Q: What does SCAN give for TiMnF6 (R-3)?
A: The net spin moment is 0.62 μB per atom.

Task: estimate the DFT (r2SCAN) result for Cu5NaAs2S8 (Pm).
Answer: net spin moment 0.00 μB per atom

Q: What does r²SCAN+U give for Sc2MnTeO8 (Cmmm)?
A: The net spin moment is 0.00 μB per atom.

Q: What does WC give for Co2V (Immm) (cell parameters taken from VPt2) (remark: doubtful)?
A: The net spin moment is 0.66 μB per atom.

Q: What does hybrid DFT (HSE06) give for V4Cr11O24 (R3)?
A: The net spin moment is 0.10 μB per atom.

Q: What does r²SCAN+rVV10 give for InTlTe (P3m1)?
A: The net spin moment is 0.00 μB per atom.

Q: What does DFT (r2SCAN) give for MnLiN2 (I-42d)?
A: The net spin moment is 0.00 μB per atom.

Task: estimate the DFT (r2SCAN) result for VLa2N3 (Immm).
Answer: net spin moment 0.00 μB per atom